Y2Pd5Ga (I4mm)
functional: DFT (r2SCAN)
CIELAB lightness: 79
CIE a*: 0.00
b* value: 1
CIELAB chroma: 1

Ta3GaSi (Cmmm)
functional: DFT (r2SCAN)
CIELAB lightness: 76
CIE a*: -1
b* value: 4
CIELAB chroma: 4

Y3Ag4Al2 (C2/m)
functional: DFT (r2SCAN)
CIELAB lightness: 80
CIE a*: 2
b* value: 16
CIELAB chroma: 16

ScBi2 (I4/mmm)
functional: r2SCAN+rVV10
CIELAB lightness: 80
CIE a*: 0.00
b* value: 1
CIELAB chroma: 1

Ag2Ga7 (P-31m)
functional: DFT (r2SCAN)
CIELAB lightness: 93
CIE a*: 0.00
b* value: 0.00
CIELAB chroma: 0.00

Y3Pt7Cu2 (R-3m)
functional: DFT (r2SCAN)
CIELAB lightness: 82
CIE a*: -1
b* value: -1
CIELAB chroma: 1

Cs3MnH6 (Fm-3m)
functional: DFT (r2SCAN)
CIELAB lightness: 32
CIE a*: -1
b* value: -8
CIELAB chroma: 8

Sc2TaIr9 (P4/mmm)
functional: DFT (r2SCAN)
CIELAB lightness: 78
CIE a*: 5
b* value: -2
CIELAB chroma: 5

CaZn2GaAl (I-4m2)
functional: DFT (r2SCAN)
CIELAB lightness: 81
CIE a*: -4
b* value: 5
CIELAB chroma: 7

La2RuZn (Amm2)
functional: DFT (r2SCAN)
CIELAB lightness: 79
CIE a*: 1
b* value: -1
CIELAB chroma: 2

Ca3Ag2Au2 (Cmmm)
functional: DFT (r2SCAN)
CIELAB lightness: 81
CIE a*: -2
b* value: 1
CIELAB chroma: 2

CaAu8In2 (C2/m)
functional: DFT (r2SCAN)
CIELAB lightness: 90
CIE a*: -1
b* value: 4
CIELAB chroma: 4

Mn2CoNi (P4/mmm)
functional: DFT (r2SCAN)
CIELAB lightness: 74
CIE a*: 2
b* value: -1
CIELAB chroma: 2

Y8As4PS3 (R-3m)
functional: DFT (r2SCAN)
CIELAB lightness: 56
CIE a*: -1
b* value: -9
CIELAB chroma: 9

YMgPd (P-62m)
functional: DFT (r2SCAN)
CIELAB lightness: 82
CIE a*: -4
b* value: 14
CIELAB chroma: 15

Sc2TiAuN (P4/mmm)
functional: DFT (r2SCAN)
CIELAB lightness: 76
CIE a*: 0.00
b* value: 3
CIELAB chroma: 3

NiAu2Zn (Fm-3m)
functional: DFT (r2SCAN)
CIELAB lightness: 81
CIE a*: 1
b* value: 4
CIELAB chroma: 4

NiPt2Au (R-3m)
functional: DFT (r2SCAN)
CIELAB lightness: 85
CIE a*: 0.00
b* value: 6
CIELAB chroma: 6

TaNb6Al (Pm-3)
functional: DFT (r2SCAN)
CIELAB lightness: 83
CIE a*: 2
b* value: 3
CIELAB chroma: 3

Zr4InGe7 (I-4m2)
functional: DFT (r2SCAN)
CIELAB lightness: 80
CIE a*: -1
b* value: 0.00
CIELAB chroma: 1

Ba2RhZn4 (I4/mmm)
functional: DFT (r2SCAN)
CIELAB lightness: 67
CIE a*: -1
b* value: 0.00
CIELAB chroma: 1

PtAuZn2 (Pmm2)
functional: DFT (r2SCAN)
CIELAB lightness: 83
CIE a*: 3
b* value: 4
CIELAB chroma: 5

NiAs-type CrTe
functional: DFT (r2SCAN)
CIELAB lightness: 52
CIE a*: 5
b* value: -3
CIELAB chroma: 5

RhSe (R3m)
functional: DFT (r2SCAN)
CIELAB lightness: 76
CIE a*: 0.00
b* value: -4
CIELAB chroma: 4

MgTaPd14 (P4/mmm)
functional: DFT (r2SCAN)
CIELAB lightness: 84
CIE a*: 1
b* value: 2
CIELAB chroma: 2

Mg2Rh5GeSi2 (P4/mbm)
functional: DFT (r2SCAN)
CIELAB lightness: 78
CIE a*: 1
b* value: 5
CIELAB chroma: 5

AgIr2S4 (Fd-3m)
functional: DFT (r2SCAN)
CIELAB lightness: 62
CIE a*: 0.00
b* value: -6
CIELAB chroma: 6

CaMgCu2 (Pnma)
functional: DFT (r2SCAN)
CIELAB lightness: 90
CIE a*: 0.00
b* value: 9
CIELAB chroma: 9

MnBe2 (P6_3/mmc)
functional: DFT (r2SCAN)
CIELAB lightness: 77
CIE a*: 1
b* value: 2
CIELAB chroma: 2

Sr3Pt7Si2 (R-3m)
functional: DFT (r2SCAN)
CIELAB lightness: 79
CIE a*: 2
b* value: 5
CIELAB chroma: 5

Cu12Al3Ge (P4/mmm)
functional: DFT (r2SCAN)
CIELAB lightness: 82
CIE a*: 13
b* value: 11
CIELAB chroma: 17

CaAuSn (Imm2)
functional: DFT (r2SCAN)
CIELAB lightness: 78
CIE a*: -1
b* value: 0.00
CIELAB chroma: 1